Calculated properties

crystal & space group & functional & result \\
\hline
indium metal & Pm$\bar{3}$m, cubic & optB88-vdW & unit cell volume 29.98 Å³; number of atoms in the cell 1 \\
Mo$_6$NaSe$_8$ & P1, triclinic & r2SCANh & unit cell volume (15 atoms) 320.4 Å³ \\
Pb5ZnSe6 & C2/m & HSE06 & unit cell volume (24 atoms) 665.6 Å³ \\
AlInTe$_3$ & Cc, monoclinic & r2SCAN+rVV10 & unit cell volume (20 atoms) 679.2 Å³; volume per atom 33.96 Å³ \\